Calculated properties

| Compound | Space group | Case | Functional | Remark | Result |
|---|---|---|---|---|---|
| Al6PAs5 | R3, rhombohedral | - | DFT-PBEsol | - | volume per atom 22 Å3/atom |
| Sn23Fe6 | Fm-3m, cubic | - | DFT (r2SCAN) | - | Fe 3d contribution to N(EF) in states per eV per Fe atom 1.02; Sn 5s contribution to N(EF) in states per eV per Sn atom 0.074; Sn 5p contribution to N(EF) in states per eV per Sn atom 0.32 |
| OsBaKO4 | I4mm, tetragonal | - | DFT (r2SCAN) | - | net spin moment 0.0 Bohr magnetons per atom |
| antiperovskite SnBa3O | - | substitutional Cl on the O site (Cl_O), 1 in 8 | DFT (r2SCAN) | - | substitution energy 2.3 eV |
| CrNa2Cl6 | P21/c, monoclinic | - | r2SCAN+U | - | electron band mass 3.70 mₑ |
| MoNdO4Br | P-1, triclinic | substitutional Nb on the Mo site (Nb_Mo), site 2i at 0.27 0.59 0.63 | r2SCAN with HSE06 band edges | further charges may be stable | PL band width W(300 K) for electron capture by the 0 state 0.57 eV |
| Li2W4O8I3Br7 | P-1 | - | r2SCAN+rVV10 | - | bulk elastic modulus 22 GPa |
| GaSc2 | P63/mmc, hexagonal | - | DFT (r2SCAN) | - | ε′(633 nm) 0.33; Im(ε) at 633 nm 17 |
| GaNd3O6 | Cmc21, orthorhombic | - | DFT (r2SCAN) | 4f levels left out | E above hull 0.0 meV/atom; theoretical density 6.65 g/cm³ |
| ordered Al0.75Ga0.25O | C2, monoclinic | - | HSE06+BSE | - | median energy of optical transitions 6.318 eV |
| Sn5Pd3Ca2 | Cmc21, orthorhombic | recoil-free γ-ray resonance absorption by tin-119 | DFT (r2SCAN) | - | mean isomer shift δ with respect to CaSnO3 or SnO2 2.05 mm/s |
| Ir2RhNi | I-4m2, tetragonal | - | DFT (r2SCAN) | - | net spin moment 0.3 Bohr magnetons per atom |
| AlSnY2C | P4/mmm, tetragonal | - | DFT-PBEsol | - | minimum optical phonon frequency ω_min at the Γ point (imaginary modes negative) 90.99 cm^-1 |
| Tl3Ce5 (211) | I4/mcm, tetragonal | terminated by Ce over Ce | DFT (r2SCAN) | - | tensile surface stress τ averaged over in-plane directions 1.1 N/m |
| NaZnPO4 | P21/c | interstitial H | hybrid DFT (HSE06) | - | (+1/-1) CTL above the VBM 4.22 eV; (+1/-1) CTL below the CBM 1.65 eV |
| Ga2InLa3 | P4/mmm, tetragonal | - | DFT (r2SCAN) | metallic, and in good metals electrons carry most of the heat | electronic thermal conductivity LσT at room temperature (Wiedemann–Franz) 15 W/(m·K); ratio of bulk to shear moduli (K/G) 2.02; compressional wave velocity 3.70 km/s; shear-wave speed cs 2.02 km/s; average sound speed v_avg 2.26 km/s; ΘD 221 K; minimum lattice thermal conductivity 0.47 W/(m·K) |